DFT results

## Si$_{3}$Ge/amorphous Zr$_{0.8}$Ta$_{0.2}$O$_{2.1}$ interface
r2SCAN results
remark: a learned potential made the glass; this method failed its lab check
insulator density: 5.717 g/cm³
insulator's optical permittivity: 4.377

## amorphous Al0.5Ge0.5O1.27N0.32 on GaN
r2SCAN results
remark: a learned potential made the glass
insulator density: 3.471 g/cm³
insulator's optical permittivity: 2.926

## 4H-SiC/amorphous Y$_{0.6}$Er$_{0.4}$O$_{1.5}$ interface
r2SCAN results
remark: a learned potential made the glass
insulator density: 6.437 g/cm³
insulator's optical permittivity: 3.768

## 4H-SiC/amorphous Hf$_{0.9}$Mg$_{0.1}$O$_{1.16}$N$_{0.5}$ interface
r2SCAN results
remark: a learned potential made the glass
insulator density: 9.13 g/cm³
insulator's optical permittivity: 4.95

## 3C-SiC/amorphous SiO$_{0.44}$N$_{1.04}$ interface
r2SCAN results
remark: a learned potential made the glass; this method failed its lab check
insulator density: 2.609 g/cm³
insulator's optical permittivity: 3.225

## InGaAs$_{2}$/amorphous B$_{0.9}$Ti$_{0.1}$O$_{1.55}$ interface
r2SCAN results
remark: a learned potential made the glass; this method failed its lab check
insulator density: 1.670 g/cm³
insulator's optical permittivity: 2.120

## amorphous Hf0.8Al0.2O1.16N0.5 on 4H-SiC
r2SCAN results
remark: a learned potential made the glass
insulator density: 8.576 g/cm³
insulator's optical permittivity: 4.804

## 4H-SiC/amorphous Ge$_{0.8}$Ta$_{0.2}$O$_{2.1}$ interface
r2SCAN results
remark: a learned potential made the glass
insulator density: 4.219 g/cm³
insulator's optical permittivity: 2.756